Formula & Space group & System & Method & Result \\
\hline
tetragonal CoKO$_2$ & P4/nmm, tetragonal & at 300 K & r2SCAN+U & cubic-to-harmonic force ratio in percent at classical thermal displacements 19; percentage of the inverse lifetime of heat-carrying phonons due to four-phonon collisions 12; 100 × κ$_C$/(κ$_P$ + κ$_C$) 2 \\
tetragonal Ga$_2$AgPt$_9$ & P4/mmm, tetragonal & - & r2SCAN & imaginary part of the dielectric constant due to interband transitions at 3 eV 13; imaginary part of the dielectric constant due to interband transitions at 5 eV 5.7 \\
Zr6CON & P42nm & (101) surface, ending in Zr over O, Zr, Zr and C & r2SCAN & WF 3.08 eV \\
tetragonal ZrSc$_3$Mg$_2$ & P4/mmm, tetragonal & - & HSE06 & bulk modulus B 57 GPa \\